{"formula": "Rb4I3Cl", "sg": "Cmmm", "xc": "r²SCAN+rVV10", "EFG tensor eigenvalue V_zz for Cl [×10²¹ V/m²]": 0.53, "electric field gradient asymmetry η at the chlorine nucleus": 0.79, "abs(C_Q) for Cl [MHz]": 1.04, "highest Cl NQR frequency [MHz]": 0.573}
{"formula": "VMnNi6", "sg": "P4/mmm", "xc": "r²SCAN", "ρλ figure of merit along the worst transport axis [×10⁻¹⁶ Ω m²]": 23.8, "degree of transport spin polarisation [%]": 15}
{"formula": "AuBaSi", "sg": "P-6m2", "xc": "r²SCAN", "D(E) averaged from about 0.4 eV below to about 0.4 eV above E_F [states/eV per atom]": 0.664}
{"formula": "PdBaS2", "sg": "Cmcm", "case": "free carriers (electrons)", "xc": "r²SCAN + SOC", "remark": "The undoped crystal's own electrons and holes change the coefficient by 10 μV/K or more up to 10¹⁹ per cm³ at 600 K and up to 10²⁰ at 900 K, and the second set's often at heavier doping and lower temperature too. Those values hang on the gap, and on giving electrons and holes the same relaxation time. r2SCAN usually makes a gap too narrow. HSE06 gives these bands a gap of 1.19 eV", "maximum power factor per unit relaxation time (PF/τ) for Seebeck magnitudes ≥ 100 μV/K at 300 K [×10¹⁰ W/(m K² s)]": 15}
{"formula": "SnGe4", "sg": "C2/m", "case": "neutral Ge-site vacancy (site 3 of 4), 30-atom cell, Sn-rich", "xc": "mBEEF", "remark": "doubtful: it includes the strain energy of another functional's geometry", "E_form [eV]": 2.5}
{"formula": "BaPuPt2As2", "sg": "P-3m1", "xc": "HSE06", "calculated electronic band gap [eV]": 0.0}
{"formula": "LaTiO2N", "sg": "Imma", "xc": "HSE06", "calculated minimum vertical gap between the valence and conduction bands [eV]": 2.06, "calculated band gap including spin-orbit coupling [eV]": 2.06}
{"formula": "Sn2Tl2S5", "sg": "C2/c", "xc": "r²SCAN+rVV10", "first-neighbor distance r(Sn–S) [Å]": 2.43, "first-neighbor distance r(Tl–S) [Å]": 3.07}
{"formula": "PaLiBr4", "sg": "C2/m", "xc": "r²SCAN+rVV10", "in-plane effective electron mass m*_e,∥ [m0]": 1.2, "electron density-of-states effective mass [m0]": 2.1, "CB effective density of states at 300 K [per cm³]": 7.8e+19, "energy separation to the next conduction band of the same spin [eV]": 0.22, "separation between the spin-up and spin-down conduction band minima [eV]": 0.26, "effective mass of holes [m0]": 4.0}
{"formula": "Al8Fe4Tm", "sg": "I4/mmm", "xc": "r²SCAN", "remark": "4f moments left out", "fractional change in magnetic moment per fractional change in volume": 1.56, "K [GPa]": 120}
{"formula": "CoRhSrP2", "sg": "I-4m2", "xc": "HSE06", "second-order elastic constant C33 [GPa]": 118.6, "second-order elastic constant C44 [GPa]": 41.71, "Poisson's ratio (Hill)": 0.256, "longitudinal sound velocity v_l (polycrystalline) [km/s]": 5.470, "v_t (polycrystal) [km/s]": 3.132, "Debye temperature (elastic) [K]": 402.2}
{"formula": "Al3CuP2Se2", "sg": "P-4m2", "case": "Al antisite on the Cu site, in the growth that favours it most", "xc": "r²SCAN with HSE06 band edges", "remark": "further charges may be stable", "formation energy in the +2 charge state with the Fermi level at the valence band maximum [eV]": -0.66, "formation energy in the 0 charge state with the Fermi level at the valence band maximum [eV]": 2.55}
{"formula": "InGaZnO4", "sg": "P2/m", "case": "N on O's site next to W on In's site, an ordered alloy", "xc": "HSE06", "remark": "N_O–W_In(+7) has rearranged away from the named sites; N_O–W_In(+7) may not be converged", "total magnetization for charge state q = +7 [μB]": 1}
{"formula": "Ga7InSe6S2", "sg": "P3m1", "case": "-1% uniaxial strain along [11-20]", "xc": "r²SCAN+D3(BJ)", "strain-induced change in total energy [meV per atom]": 0.724, "σ (uniaxial, tension positive) [GPa]": -0.963}
{"formula": "LiMg2AtO6", "sg": "R3", "xc": "r²SCAN", "effective mass of electrons in the (001) plane [m0]": 0.71, "c-axis electron effective mass [m0]": 0.70}
{"formula": "I4_1md NbAs(001) grown on P6_3/mmc BaNiO3(11-20)", "xc": "r²SCAN+rVV10", "minimum interfacial distance [Å]": 1.81}
{"formula": "I4/mmm In(110) grown on I-42d MgGeAs2(110)", "xc": "r²SCAN+rVV10", "remark": "this method failed a lab check: work of separation", "work of separation [J m⁻²]": 1.01}
{"formula": "MoSeS", "sg": "P-6m2", "case": "at 300 K", "xc": "r²SCAN+rVV10", "median group velocity of heat-carrying phonons along the direction of highest thermal conductivity [km/s]": 2.9, "median lifetime of heat-carrying phonons along the direction of highest thermal conductivity [ps]": 32}
{"formula": "Ge4SSe2Te", "sg": "P2/m", "case": "at 6 GPa", "xc": "r²SCAN", "longest center-to-vertex distance in the S coordination polyhedron [Å]": 2.713, "volume strain ε_V [%]": -8.152}
{"formula": "BaGeSi3O9", "sg": "P-6c2", "case": "at 600 K", "xc": "r²SCAN", "intragrain lattice thermal conductivity along a for a grain size of 100 nm [W m⁻¹ K⁻¹]": 1.7, "lattice contribution to the thermal conductivity along b within one grain of size 100 nm [W m⁻¹ K⁻¹]": 1.7, "grain-interior phonon thermal conductivity parallel to c at 100 nm grain size [W m⁻¹ K⁻¹]": 3.4}
{"formula": "BaCaSe2", "sg": "P4/nmm", "xc": "r²SCAN + SOC", "E_g (r2SCAN+SOC) [eV]": 2.14}
{"formula": "Sc2O3", "sg": "R-3c", "xc": "HSE06", "calculated electronic band gap [eV]": 6.0, "observed": "Sc2O3 (Ia-3): band gap = 5.9 eV (single crystal)"}
{"formula": "Ra2ScOsO6", "sg": "Fm-3m", "case": "189Os Mössbauer spectrum", "xc": "r²SCAN", "Os Mössbauer isomer shift with respect to the ¹⁸⁹Ir source [mm/s]": 0.08}
{"formula": "Rh3NiAs2", "sg": "Ibam", "xc": "r²SCAN", "ρλ figure of merit along the worst transport axis [×10⁻¹⁶ Ω m²]": 17.7}
{"formula": "Pt3ReMo2", "sg": "Pmma", "xc": "PBEsol", "shear elastic modulus [GPa]": 153, "E [GPa]": 396}
{"formula": "UY2Ca3As6", "sg": "C2/m", "xc": "r²SCAN+rVV10", "EFG tensor eigenvalue V_zz for Y [×10²¹ V/m²]": 1.06, "electric field gradient asymmetry η at the yttrium nucleus": 0.01}
{"formula": "ZnO", "sg": "P63mc", "case": "Br migration by the interstitial mechanism, wurtzite, charge +1", "xc": "HSE06", "remark": "In r2SCAN a form with the displaced host atom further from the guest, or the host further rearranged, lies up to 0.2 eV below the lowest compact form", "migration barrier in the (0 0 1) plane [eV]": 0.60}
{"formula": "Pd9FeTe2", "sg": "P4/mmm", "xc": "r²SCAN", "formation enthalpy [eV/atom]": -0.2}
{"formula": "BiScO4", "sg": "Cmmm", "case": "holes", "xc": "HSE06 + SOC", "Seebeck coefficient at 900 K and a carrier concentration of 1e+18 cm⁻³ [μV/K]": 723, "Seebeck coefficient at 900 K and a carrier concentration of 1e+19 cm⁻³ [μV/K]": 525, "Seebeck coefficient at 900 K and a carrier concentration of 1e+20 cm⁻³ [μV/K]": 330, "Seebeck coefficient at 900 K and a carrier concentration of 1e+21 cm⁻³ [μV/K]": 162}
{"formula": "Pd5ScSe", "sg": "P4/mmm", "xc": "r²SCAN", "lightness (L*)": 79, "a* coordinate in CIELAB color space": 4, "CIE 1976 b* coordinate": 4, "metric chroma C*_ab": 5}
{"formula": "CsCl-type RhFe", "case": "isolated Zr solute atom", "xc": "r²SCAN", "remark": "it replaces Fe; with a chemical potential of -0.46 eV for the replaced atom", "impurity solution energy relative to its pure element [eV]": -1.14}
{"formula": "Co8Fe", "sg": "I4/mmm", "xc": "r²SCAN", "position of the reflectivity dip [nm]": 440, "R_min at the reflectivity dip [%]": 54}